{"compound": "orthorhombic CsBi3S5", "space_group": "Pnma", "method": "r2SCAN+rVV10", "unit cell volume [Å³]": 1039, "number of formula units Z": 4}
{"compound": "trigonal HgZnTe2", "space_group": "P3m1", "method": "PBE+D3(BJ)", "unit cell volume [Å³]": 126.2, "number of atoms in the cell": 4}
{"compound": "tetragonal Li2TlBO4", "space_group": "I-42m", "method": "r²SCAN", "unit cell volume (16 atoms) [Å³]": 156.3, "volume per atom [Å³]": 9.770}
{"compound": "tetragonal KCuInGaTe4", "space_group": "I-4", "method": "r2SCAN+rVV10+SOC", "remark": "doubtful: it relaxed to a cell whose proportions differ from the given one's by over 8%", "unit cell volume [Å³]": 507.2, "number of formula units Z": 2}
{"compound": "monoclinic Sc2VCo2", "space_group": "C2/c", "method": "r²SCAN", "unit cell volume [Å³]": 318.2, "number of formula units Z": 4}
{"compound": "rhombohedral Na2Sn2O3", "space_group": "R-3m", "method": "SevenNet-0 (machine-learned potential)", "unit cell volume (hexagonal axes) [Å³]": 389.9, "number of formula units Z": 3}
{"compound": "MgS", "space_group": "Cm", "method": "r²SCAN", "unit cell volume [Å³]": 270.9, "number of formula units Z": 6, "volume per atom [Å³]": 22.58}
{"compound": "orthorhombic VRuFePt", "space_group": "Pmmm", "method": "MACE-MPA-0 (machine-learned potential)", "unit cell volume (4 atoms) [Å³]": 53.92}